r2SCAN predicts that tetragonal ZrGaSe [P4/nmm, no. 129] has an electronic DOS in a window of about ±0.2 eV centered on the Fermi energy of 0.475 states/eV per atom. r2SCAN gives the (101) surface of CuGa2Te4 [I-42m] (10.3 Å film) an electronic DOS in a window of about ±0.2 eV centered on the Fermi energy of 0.650 states/eV per atom. HSE06 predicts that tetragonal ZrIr2Li [P4/mmm, no. 123] has an electronic DOS in a window of about ±0.2 eV centered on the Fermi energy of 0.426 states/eV per atom, a polycrystalline shear modulus in the Voigt-Reuss-Hill approximation of 64.50 GPa, an isotropic Young's modulus in the Voigt–Reuss–Hill (VRH) scheme of 173.3 GPa, a C11 of 254.8 GPa, a C12 of 117.1 GPa and a C13 of 175.4 GPa. r2SCAN predicts that tetragonal CaCu2Sn2 [P4/nmm, no. 129] has an electronic DOS in a window of about ±0.2 eV centered on the Fermi energy of 0.380 states/eV per atom and a structural energy difference relative to the C2/m form of 32.94 meV atom⁻¹. r²SCAN-L gives cubic Rh2AgSn [Fm-3m, no. 225] an electronic DOS in a window of about ±0.2 eV centered on the Fermi energy of 0.415 states/eV per atom and an avg. Fermi velocity vF of 5.052 10⁵ m/s. vdW-DF-cx predicts that Hf2Ir6C [Fm-3m] has an electronic DOS in a window of about ±0.2 eV centered on the Fermi energy of 0.429 states/eV per atom. PBEsol predicts that NbRh2Al3 [P4/mmm] (+2% biaxial strain in the (001) plane, other dimensions held) has an electronic DOS in a window of about ±0.2 eV centered on the Fermi energy of 0.408 states/eV per atom, an E_strain of 14.62 meV atom⁻¹ and an average in-plane stress (σxx + σyy)/2 (tensile > 0) of 7.791 GPa. MS2 predicts that cubic YPd2Ga [Fm-3m, no. 225] has an electronic DOS in a window of about ±0.2 eV centered on the Fermi energy of 0.491 states/eV per atom and an avg. Fermi velocity vF of 6.698 10⁵ m/s. PBEsol+SOC predicts that tetragonal CsRbRuCl4Br2 [I-4m2, no. 119] has an electronic DOS in a window of about ±0.2 eV centered on the Fermi energy of 0.637 states/eV per atom, a maximum local spin moment of 1.363 μ_B and a maximum absolute m_orb over all atomic sites of 0.225 μ_B. r²SCAN+D3(BJ) gives the (110) surface of Y5Te [P4/mmm] (8.0 Å film) an electronic DOS in a window of about ±0.2 eV centered on the Fermi energy of 1.359 states/eV per atom. PBEsol predicts that rhombohedral NaMoCl6 [R-3, no. 148] (uniaxial strain ε = +3% along [0001]) has an electronic DOS in a window of about ±0.2 eV centered on the Fermi energy of 0.688 states/eV per atom, a spin polarisation near the Fermi level of 99.39 %, a maximum local spin moment of 0.729 μ_B, an E_strain of 1.048 meV atom⁻¹ and an axial stress under uniaxial loading (tensile positive) of 0.433 GPa. LDA predicts that the (010) surface of Y3Si [Pnma] (4.5 Å film) has an electronic DOS in a window of about ±0.2 eV centered on the Fermi energy of 1.710 states/eV per atom. r²SCAN+SOC predicts that orthorhombic Ti4TaV3Mn2 [Amm2, no. 38] (uniaxial strain ε = +1% along [100]) has an electronic DOS in a window of about ±0.2 eV centered on the Fermi energy of 1.255 states/eV per atom, an E_strain of 0.731 meV atom⁻¹ and an axial stress under uniaxial loading (tensile positive) of 1.595 GPa. PBEsol gives SnGe4C [Cm] (-1.5% uniaxial strain along [001]) an electronic DOS in a window of about ±0.2 eV centered on the Fermi energy of 0.097 states/eV per atom, an E_strain of 1.354 meV atom⁻¹ and an axial stress under uniaxial loading (tensile positive) of -1.387 GPa. mBEEF gives orthorhombic ordered W3Te0.5S1.5 [Amm2, no. 38] an electronic DOS in a window of about ±0.2 eV centered on the Fermi energy of 0.685 states/eV per atom. PBEsol predicts that a (10-10) film of Y3NiIn5 (thickness t ≈ 13 Å (ordered-cell indices), Tl substitution at the outermost In sites) has an electronic DOS in a window of about ±0.2 eV centered on the Fermi energy of 0.548 states/eV per atom. HLE17 gives tetragonal Sc5Ta4S [I4/mmm, no. 139] (remark: doubtful) an electronic DOS in a window of about ±0.2 eV centered on the Fermi energy of 1.045 states/eV per atom. SG4 predicts that tetragonal YScSe [P4/nmm, no. 129] (keeping the YScTe lattice) has an electronic DOS in a window of about ±0.2 eV centered on the Fermi energy of 1.032 states/eV per atom, a polycrystalline shear modulus in the Voigt-Reuss-Hill approximation of 28.05 GPa, an isotropic Young's modulus in the Voigt–Reuss–Hill (VRH) scheme of 67.77 GPa, a C11 of 64.01 GPa, a C12 of 35.82 GPa and a C13 of 18.21 GPa. r²SCAN+SOC gives BaAuAlGe2 [I4mm] an electronic DOS in a window of about ±0.2 eV centered on the Fermi energy of 0.334 states/eV per atom. v2-sregTM predicts that the (10-10) facet of hexagonal La3Ir2PtSn3 [P-62m, no. 189] (film thickness 19.4 Å) has an electronic DOS in a window of about ±0.2 eV centered on the Fermi energy of 0.547 states/eV per atom. LDA predicts that rhombohedral MnNbO3 [R-3, no. 148] has an electronic DOS in a window of about ±0.2 eV centered on the Fermi energy of 0.319 states/eV per atom, a spin polarisation near the Fermi level of -65.14 % and a maximum local spin moment of 4.097 μ_B. PBEsol predicts that a (100) film of HfZrTa2Si2 (around 8 angstroms thick, outermost tantalum swapped out for molybdenum) has an electronic DOS in a window of about ±0.2 eV centered on the Fermi energy of 0.895 states/eV per atom, a spin polarisation near the Fermi level of -2.33 % and a maximum local spin moment of 0.158 μ_B. PBEsol gives monoclinic ordered Hf0.6Zr0.4N [C2/m, no. 12] an electronic DOS in a window of about ±0.2 eV centered on the Fermi energy of 0.316 states/eV per atom. LDA (VWN) gives tetragonal Au2AgIn [I-4m2, no. 119] an electronic DOS in a window of about ±0.2 eV centered on the Fermi energy of 0.293 states/eV per atom and an avg. Fermi velocity vF of 10.73 10⁵ m/s. r²SCAN+SOC predicts that monoclinic Ti2NbC2 [C2/c, no. 15] has an electronic DOS in a window of about ±0.2 eV centered on the Fermi energy of 0.471 states/eV per atom. PBEsol predicts that orthorhombic Pb2Te2Se [Cmcm, no. 63] has an electronic DOS in a window of about ±0.2 eV centered on the Fermi energy of 0.586 states/eV per atom. r²SCAN+SOC predicts that tetragonal BaNiPF [P4/nmm, no. 129] has an electronic DOS in a window of about ±0.2 eV centered on the Fermi energy of 0.376 states/eV per atom. r2SCAN predicts that hexagonal MnCuGa [P6_3/mmc, no. 194] has an electronic DOS in a window of about ±0.2 eV centered on the Fermi energy of 0.485 states/eV per atom, a spin polarisation near the Fermi level of -54.30 % and a maximum local spin moment of 3.804 μ_B. r²SCAN+SOC gives monoclinic Ga4N2PSb [Cm, no. 8] an electronic DOS in a window of about ±0.2 eV centered on the Fermi energy of 0.238 states/eV per atom. HISS predicts that orthorhombic Ca2RhCuGa [Imm2, no. 44] (external pressure of 2 GPa) has an electronic DOS in a window of about ±0.2 eV centered on the Fermi energy of 0.354 states/eV per atom. r2SCAN predicts that tetragonal Ba2Sc2P2O [I4/mmm, no. 139] has an electronic DOS in a window of about ±0.2 eV centered on the Fermi energy of 0.560 states/eV per atom, a polycrystalline shear modulus in the Voigt-Reuss-Hill approximation of 20.54 GPa, an isotropic Young's modulus in the Voigt–Reuss–Hill (VRH) scheme of 51.75 GPa, a C11 of 131.8 GPa, a C12 of 30.31 GPa and a C13 of 10.90 GPa. PBEsol predicts that tetragonal TaMo2B2 [P4/mbm, no. 127] (ε_biax = +2.4% in the (001) plane, all other strains zero) has an electronic DOS in a window of about ±0.2 eV centered on the Fermi energy of 0.555 states/eV per atom, an E_strain of 28.94 meV atom⁻¹ and an average in-plane stress (σxx + σyy)/2 (tensile > 0) of 15.59 GPa.